DFT results

[r2SCAN+U] SrCr2O4 (space group Pmmn), at 600 K: phonon frequency below which 50% of the heat is carried for a grain size of 100 nm = 152 cm⁻¹, phonon frequency below which 90% of the heat is carried for a grain size of 100 nm = 301 cm⁻¹
[r2SCAN] chopinite Mg3(PO4)2, T = 600 K: phonon frequency below which 50% of the heat is carried for a grain size of 100 nm = 100 cm⁻¹, phonon frequency below which 90% of the heat is carried for a grain size of 100 nm = 243 cm⁻¹
[r2SCAN+rVV10] AlPS4 (space group I222, #23), T = 300 K: phonon frequency below which 50% of the heat is carried for a grain size of 100 nm = 165 cm⁻¹, phonon frequency below which 90% of the heat is carried for a grain size of 100 nm = 314 cm⁻¹
[r2SCAN] SmOCl (space group P4/nmm, #129), T = 300 K: phonon frequency below which 50% of the heat is carried for a grain size of 100 nm = 101 cm⁻¹, phonon frequency below which 90% of the heat is carried for a grain size of 100 nm = 421 cm⁻¹
[r2SCAN] SrAl2Si2O8 (space group P-3c1, #165), T = 300 K: phonon frequency below which 50% of the heat is carried for a grain size of 100 nm = 115 cm⁻¹, phonon frequency below which 90% of the heat is carried for a grain size of 100 nm = 350 cm⁻¹
[r2SCAN+rVV10] BaYAgTe2S (space group Cmcm, #63), T = 600 K: phonon frequency below which 50% of the heat is carried for a grain size of 100 nm = 39 cm⁻¹, phonon frequency below which 90% of the heat is carried for a grain size of 100 nm = 101 cm⁻¹
[r2SCAN] La2MgPtO6 (space group R-3), at 300 K: phonon frequency below which 50% of the heat is carried for a grain size of 100 nm = 100 cm⁻¹, phonon frequency below which 90% of the heat is carried for a grain size of 100 nm = 578 cm⁻¹
[r2SCAN] KErW2O8 (space group C2/c, #15), T = 300 K: phonon frequency below which 50% of the heat is carried for a grain size of 100 nm = 64 cm⁻¹, phonon frequency below which 90% of the heat is carried for a grain size of 100 nm = 352 cm⁻¹
[r2SCAN+U] MgMnF6 (space group R-3, #148), T = 300 K: phonon frequency below which 50% of the heat is carried for a grain size of 100 nm = 84 cm⁻¹, phonon frequency below which 90% of the heat is carried for a grain size of 100 nm = 327 cm⁻¹
[r2SCAN+rVV10] KHo2CuSe4 (space group Cmcm, #63), T = 300 K: phonon frequency below which 50% of the heat is carried for a grain size of 100 nm = 46 cm⁻¹, phonon frequency below which 90% of the heat is carried for a grain size of 100 nm = 98 cm⁻¹
[r2SCAN] Mg2OSe (space group Pmmn), at 600 K: phonon frequency below which 50% of the heat is carried for a grain size of 100 nm = 117 cm⁻¹, phonon frequency below which 90% of the heat is carried for a grain size of 100 nm = 408 cm⁻¹
[r2SCAN+U+rVV10] CdI2-type VCl2 (space group P-3m1, #164), T = 300 K: phonon frequency below which 50% of the heat is carried for a grain size of 100 nm = 86 cm⁻¹, phonon frequency below which 90% of the heat is carried for a grain size of 100 nm = 147 cm⁻¹
[r2SCAN] BaZn3(BO3)2F2 (space group P-3, #147), T = 300 K: phonon frequency below which 50% of the heat is carried for a grain size of 100 nm = 61 cm⁻¹, phonon frequency below which 90% of the heat is carried for a grain size of 100 nm = 225 cm⁻¹
[r2SCAN] Ru2SbAs3 (space group Pm), at 300 K: phonon frequency below which 50% of the heat is carried for a grain size of 100 nm = 122 cm⁻¹, phonon frequency below which 90% of the heat is carried for a grain size of 100 nm = 198 cm⁻¹
[r2SCAN+U] BaCe2O4 (space group Pnma, #62), T = 300 K: phonon frequency below which 50% of the heat is carried for a grain size of 100 nm = 63 cm⁻¹, phonon frequency below which 90% of the heat is carried for a grain size of 100 nm = 150 cm⁻¹
[r2SCAN+rVV10] ZnSnSbAs (space group R3m, #160), T = 300 K: phonon frequency below which 50% of the heat is carried for a grain size of 100 nm = 50 cm⁻¹, phonon frequency below which 90% of the heat is carried for a grain size of 100 nm = 96 cm⁻¹